Calculated properties

AuCd2Ga (space group R3m) by MS-PBEl → unit-cell volume (hexagonal axes) 259.2 Å³, number of atoms in the cell 12
CdSnSe (space group P3m1) by AM05 → unit-cell volume 74.45 Å³, number of formula units Z 1
HfTiS2Se2 (space group #6) by PBE+D3(BJ) → unit-cell volume (6 atoms) 127.3 Å³, volume per atom 21.22 Å³
ZrTa2Rh9 (space group P-3m1) by DFT (r2SCAN) → unit-cell volume 175.9 Å³, number of atoms in the cell 12, volume per atom 14.66 Å³
K2AgAuTe2 (space group #187) by MACE-MPA-0 (machine-learned potential) → unit-cell volume 200.5 Å³, number of atoms in the cell 6
HfZrSO3 (space group Amm2) by DFT-PBE → unit-cell volume (Z = 2) 178.6 Å³, volume per atom 14.88 Å³
In7Sn2Bi3 (space group #10) by r2SCAN+rVV10 → unit-cell volume (12 atoms) 335.3 Å³, volume per atom 27.94 Å³
PbSbO2I (space group #63) by vdW-DF-cx → unit-cell volume 428.4 Å³, number of atoms in the cell 20, volume per atom 21.42 Å³
WNb5C6 (space group P-6m2) by DFT (r2SCAN) → unit-cell volume (Z = 1) 136.5 Å³, volume per atom 11.37 Å³
CaPdAl3 (space group #107) by DFT (r2SCAN) → unit-cell volume (Z = 2) 196.1 Å³
hcp Fe (space group P63/mmc) by DFT-PBE (remark: not the ground state; doubtful) → unit-cell volume (2 atoms) 20.34 Å³
MgGa2Ge2 (space group #139) by MACE-MPA-0 (machine-learned potential) → unit-cell volume 210.0 Å³, number of atoms in the cell 10, volume per atom 21.00 Å³